DFT results

Compound  Symmetry  System  Functional  Result
Ta2Co2AlAs  Ama2  -  MACE-MPA-0 (machine-learned potential)  G_VRH 48.87 GPa; Hill-averaged Young's modulus 135.4 GPa; highest Γ-point phonon frequency of the simulation cell 310.2 cm-1; ΔE relative to the I-42d configuration 13.77 meV/atom; ν (Hill average) 0.385; longitudinal acoustic velocity (polycrystalline average) 5.051 km s⁻¹
USb2O6  C2/m  at 300 K  r2SCAN+rVV10  lattice thermal conductivity κL in the a direction 4.0 W/m·K; κ_lat (b axis) 9.3 W/m·K; lattice thermal conductivity along the c axis 2.2 W/m·K
Rh2IrPt6  P-1  -  r²SCAN  nearest-neighbour spacing d(Pt–Pt) 2.73 angstrom; distance between the nearest iridium and platinum atoms 2.74 angstrom; distance between the nearest rhodium and platinum atoms 2.75 angstrom
Pt2SnBi (11-20)  P-6m2  slab thickness = 6.4 Å  r²SCAN  mean nearest-neighbour (NN) spacing 2.693 angstrom; separation of the film's two opposite outermost atomic planes 4.534 angstrom; minimum distance between any two atoms 2.645 angstrom
RuPdZnSn  Pmmm  -  r²SCAN  worst-axis resistivity scaling figure of merit ρ0 × λ 15.7 ×10⁻¹⁶ Ω m²
Cr2RuN  R3m  -  r²SCAN  maximum spin moment within an atomic sphere 2.08 μ_B
C26H18Mn4N20O10  P-1  -  r2SCAN+rVV10  distance between the nearest oxygen and hydrogen atoms 0.97 angstrom; distance between the nearest carbon and hydrogen atoms 1.08 angstrom; nearest-neighbour spacing d(N–N) 1.15 angstrom; distance between the nearest carbon and oxygen atoms 1.26 angstrom; nearest-neighbour spacing d(C–C) 1.36 angstrom; distance between the nearest carbon and nitrogen atoms 1.36 angstrom
Sc4PI5  C2/m  -  r2SCAN+rVV10  ε1 at 633 nm 1.0; dielectric loss factor ε″ at 633 nm wavelength 6.3